| formula | space group | method | remark | result |
|---|---|---|---|---|
| tetragonal BaSnO$_{2}$ | No. 99 | LDA | - | unit cell volume (Z = 1) 69.00 Å³ |
| rhombohedral NaLi$_{2}$WF$_{6}$ | No. 148 | PBEsol | doubtful: a missing or small moment may come from starting with too little spin, or none | unit cell volume (hexagonal axes, Z = 3) 363.6 Å³ |
| orthorhombic MnPd$_{3}$O$_{6}$ | No. 65 | r2SCAN+U | - | unit cell volume 223.4 Å³; number of atoms in the cell 20 |
| tetragonal PtZnGe$_{4}$N$_{4}$ | No. 132 | HISS | - | unit cell volume 623.4 Å³; number of formula units Z 2 |
| CuAl5Se8 | F-43m | SevenNet-l3i5 (machine-learned potential) | - | unit cell volume 1202 Å³; number of atoms in the cell 56 |
| cubic CsTlThCl$_{6}$ | No. 216 | r2SCAN+rVV10 | - | unit cell volume (Z = 4) 1139 Å³ |
| CsPuWO6 | Imma | r²SCAN | - | unit cell volume 616.0 Å³; number of formula units Z 4; volume per atom 17.11 Å³ |
| rhombohedral ZrSHCl | No. 160 | PET-OMat-S+D3(BJ) (machine-learned potential) | - | unit cell volume (hexagonal axes) 199.1 Å³; number of formula units Z 3 |
| hexagonal ZnSc$_{4}$N$_{3}$ | No. 194 | r²SCAN | - | unit cell volume (16 atoms) 217.1 Å³ |
| tetragonal ordered Mg$_{0.5}$Zn$_{0.5}$Se$_{0.25}$Te$_{0.75}$ | No. 115 | HSE06 | - | unit cell volume 237.4 Å³; number of atoms in the cell 8 |
| tetragonal Sr$_{2}$ZrRuO$_{6}$ | No. 123 | PBE | - | unit cell volume 134.5 Å³; number of atoms in the cell 10; volume per atom 13.45 Å³ |
| NaGaSe2 | I4/mcm | PET-MAD-S 1.6 (machine-learned potential) | - | unit cell volume (Z = 4) 369.1 Å³ |
| monoclinic copper cobalt tin selenide | No. 5 | SevenNet-0 (machine-learned potential) | - | unit cell volume (Z = 2) 369.9 Å³ |
| tetragonal MoTiN$_{2}$ | No. 123 | MACE-MPA-0 (machine-learned potential) | - | unit cell volume (4 atoms) 39.16 Å³ |
| WTa3 | Cmmm | r²SCAN | - | unit cell volume 139.3 Å³; number of formula units Z 2; volume per atom 17.41 Å³ |
| NbSiB | Cmcm | r²SCAN | - | unit cell volume (12 atoms) 140.6 Å³; volume per atom 11.72 Å³ |
| monoclinic ordered Sr$_{0.5}$Ca$_{0.5}$Bi$_{2}$O$_{4}$ | No. 8 | PET-OMAD-S+D3(BJ) (machine-learned potential) | - | unit cell volume (28 atoms) 449.5 Å³ |
| orthorhombic CaRh | No. 63 | r²SCAN | - | unit cell volume 328.5 Å³; number of formula units Z 8 |
| Cd6SeS2Te3 | P31m | LDA | - | unit cell volume 348.0 Å³; number of atoms in the cell 12 |
| MoB2 | P63/mmc | PBE | - | unit cell volume 57.44 Å³; number of formula units Z 2; volume per atom 9.572 Å³ |
| HfAuB4 | P6/mmm | r²SCAN | - | unit cell volume 62.77 Å³; number of atoms in the cell 6; volume per atom 10.46 Å³ |
| tetragonal Ti$_{3}$Al$_{5}$Ge$_{2}$ | No. 139 | r²SCAN | - | unit cell volume 316.8 Å³; number of formula units Z 2 |
| orthorhombic LaIrGe$_{2}$ | No. 63 | r²SCAN | - | unit cell volume (16 atoms) 333.8 Å³; volume per atom 20.86 Å³ |
| monoclinic Y$_{3}$Sc$_{2}$AlN$_{6}$ | No. 12 | r2SCAN+rVV10 | - | unit cell volume 298.9 Å³; number of formula units Z 2 |